We ran r²SCAN+rVV10 on Fm-3m HfO2(111), distorted by relaxation, on Fm-3m Pd(111) (remark: an idealized interface; this method failed its lab check) and found that its inverse interface capacitance 1/Ci (ions frozen) is 0.2 m²/F and its excess equivalent oxide thickness Δteq at fixed ionic positions is 0.1 Å. When half-Heusler zirconium nickel tin in F-43m, #216 is calculated with HSE06+D3, the modulus of elasticity in shear (isotropic) is 91.8 GPa, the polycrystalline Young's modulus E is 228 GPa, the Poisson coefficient ν in the isotropic approximation is 0.243, the C11 is 290 GPa, the C12 is 77.3 GPa and the C13 is 77.3 GPa. In the lab, ZrNiSn (F-43m) shows a shear modulus of 85 GPa (half-Heusler, isotropic polycrystal, printed as c44, RUS), a Young's modulus of 214 GPa (half-Heusler, polycrystal, RUS) and a Poisson's ratio of 0.262 (half-Heusler, polycrystal, RUS). When electrons in alpha-Sn in Fd-3m is calculated with r²SCAN + spin-orbit coupling (remark: The undoped crystal's own electrons and holes change the coefficient by 10 μV/K or more up to 10¹⁹ per cm³ at 300 K, up to 10²⁰ at 600 K and up to 10²⁰ at 900 K, and the second set's often at heavier doping and lower temperature too. Those values hang on the overlap, and on giving electrons and holes the same relaxation time. r2SCAN can close a real gap. HSE06 gives these bands no gap), the maximum S²σ/τ at room temperature is 10 ×10¹⁰ W/(m K² s), the maximum S²σ/τ at 600 K is 33 ×10¹⁰ W/(m K² s) and the maximum S²σ/τ at 900 K is 63 ×10¹⁰ W/(m K² s). We ran r2SCAN on SrRhIrP2 in I-4m2 and found that its imaginary part of the dielectric constant due to interband transitions at 3 eV is 9.2 and its imaginary part of the dielectric constant due to interband transitions at 5 eV is 7.2. When Cs3Hg2F7 in I4/mmm, #139 is calculated with r2SCAN, the formation energy from the elements is -2.32 eV/atom. We ran r²SCAN+rVV10 on C5H11N2O5P in P-1, #2 and found that its electron DOS effective mass is 5.5 m₀, its conduction band effective density of states Nc at room temperature is 3.2e+20 cm^-3, its energy separation to the next conduction band is 0.14 eV, its mh* is 5.1 m₀, its hole DOS effective mass is 6.3 m₀ and its VB effective density of states at room temperature is 4e+20 cm^-3. When SrPdWO6 in P312, #149 is calculated with r2SCAN, the energy separation between the two highest valence bands is 0.27 eV. We ran r²SCAN+rVV10 on Sr6As2PCl3 in C2/m, #12 and found that its average QTAIM charge of Sr is 1.46 e, its average QTAIM charge of As is -2.00 e, its average QTAIM charge of P is -2.03 e and its average QTAIM charge of Cl is -0.91 e.